Computed values

Crystal; Symmetry; Functional; Remark; Result
L12 Fe3Pt; Pm-3m; PBEsol; -; "cell volume V 49.64 Å³; number of atoms in the cell 4"
RuPoBr6; P-1; HSE06+D3; -; "cell volume V (64 atoms) 1939 Å³; volume per atom 30.29 Å³"
yttrium monocarbide; Cmcm; r2SCAN+SOC; -; "cell volume V (8 atoms) 129.5 Å³; volume per atom 16.19 Å³"
Sn3Si5; Pm; PET-OMat-S (machine-learned potential); -; "cell volume V 409.5 Å³; number of formula units Z 2"
HfPdAgAl; F-43m; PBEsol; -; "cell volume V (16 atoms) 266.1 Å³; volume per atom 16.63 Å³"
GaNi; P6/mmm; r2SCAN; -; cell volume V (Z = 3) 83.22 Å³
monoclinic nitrogen(IV) oxide; P2_1/c; r2SCAN+D3(BJ); doubtful; cell volume V (12 atoms) 152.3 Å³
GaInSe3; Cc; PET-OMAD-S (machine-learned potential); -; "cell volume V 528.5 Å³; number of atoms in the cell 20; volume per atom 26.42 Å³"
TaHfB4; P6/mmm; PET-OMAD-S (machine-learned potential); -; "cell volume V 55.97 Å³; number of atoms in the cell 6"
Sc3K3Se2STe3; Cm; PBEsol; -; "cell volume V (Z = 2) 662.1 Å³; volume per atom 27.59 Å³"
Hf3TiN5; P21/m; r2SCAN; -; cell volume V (72 atoms) 880.6 Å³
AgCo(SeO3)2; P21/c; r2SCAN+U; -; cell volume V (Z = 2) 251.4 Å³
PtSiS; Pbca; r2SCAN+rVV10; -; "cell volume V (24 atoms) 395.3 Å³; volume per atom 16.47 Å³"
ZnCo2Zr2; C2/m; PBEsol; doubtful: it relaxed to a cell whose proportions differ from the given one's by over 8%; cell volume V (10 atoms) 152.5 Å³
HfAl2O5; Cmcm; PBE; -; "cell volume V (Z = 4) 363.8 Å³; volume per atom 11.37 Å³"
SnIn2Au5; I4/mmm; PBEsol; -; cell volume V (Z = 2) 310.6 Å³
calcium metavanadate; R-3; r2SCAN; -; cell volume V (hexagonal axes, 27 atoms) 366.7 Å³
MgCePN; R-3m; r2SCAN; -; "cell volume V (hexagonal axes) 443.5 Å³; number of atoms in the cell 24"
Nb2MoAu2; I4/mmm; PBEsol; -; cell volume V (Z = 2) 167.4 Å³
ZrAg2BaTe4; Cmm2; SevenNet-l3i5 (machine-learned potential); -; cell volume V (Z = 2) 573.9 Å³
Ca3SiS; P3m1; r2SCAN; -; "cell volume V 142.3 Å³; number of atoms in the cell 5"
NbTiO4; P-4m2; MACE-MPA-0 (machine-learned potential); -; "cell volume V (Z = 1) 64.53 Å³; volume per atom 10.75 Å³"
CuMn2O6; P-31m; r2SCAN+U; -; "cell volume V 85.05 Å³; number of atoms in the cell 9"
Mo3Nb; P4/mmm; HSE06; -; "cell volume V 63.59 Å³; number of atoms in the cell 4; volume per atom 15.90 Å³"